Calculated properties

Within r2SCAN+U, rhombohedral TlCr(PO₄)₂ [R3̄] is found to have a volume of the conventional unit cell (hexagonal axes) of 442.4 Å³ and a number of formula units Z of 3.

monoclinic Ca₃S₂Cl₂ [C2/m] was studied in r2SCAN+rVV10, where its volume of the conventional unit cell (Z = 2) equals 367.5 Å³.

rhombohedral Zr₂WRe₃ [R3̄m] was studied in DFT (r2SCAN), where its volume of the conventional unit cell (hexagonal axes, 18 atoms) equals 317.7 Å³.

Within DFT (r2SCAN), Tl2TiF6 [P-3m1] is found to have a volume of the conventional unit cell of 144.2 Å³ and a number of atoms in the cell of 9.

rhombohedral PtSn₃S₇Se [R3m] was studied in DFT (r2SCAN), where its volume of the conventional unit cell (hexagonal axes) equals 844.9 Å³, its number of atoms in the cell equals 36 and its volume per atom equals 23.47 Å³.

rhombohedral CdZn₃STe₃ [R3m] was studied in PET-MAD-S 1.6 (machine-learned potential), where its volume of the conventional unit cell (hexagonal axes) equals 662.5 Å³ and its number of formula units Z equals 3.

hexagonal Zr₅MnSb₃ [P6̄2m] was studied in DFT (r2SCAN), where its volume of the conventional unit cell equals 380.9 Å³ and its number of atoms in the cell equals 18.

Within DFT (PBEsol), cubic Sr₂MnReO₆ [Fm3̄m] (remark: doubtful) is found to have a volume of the conventional unit cell of 471.5 Å³ and a number of formula units Z of 4.

Within DFT (PBEsol), monoclinic GaAl₄P₂Sb₃ [Cm] is found to have a volume of the conventional unit cell of 503.4 Å³, a number of formula units Z of 2 and a volume per atom of 25.17 Å³.

monoclinic SrBa₂YTe₄ [P2/m] was studied in MACE-MPA-0 (machine-learned potential), where its volume of the conventional unit cell (Z = 1) equals 303.9 Å³.

tetragonal MnTh₂GeO₃ [P4/nmm] was studied in DFT (r2SCAN), where its volume of the conventional unit cell equals 229.2 Å³, its number of atoms in the cell equals 14 and its volume per atom equals 16.37 Å³.

Within DFT (PBEsol), cubic Zn₂AgS₄ [Fd3̄m] is found to have a volume of the conventional unit cell of 1047 Å³, a number of formula units Z of 8 and a volume per atom of 18.70 Å³.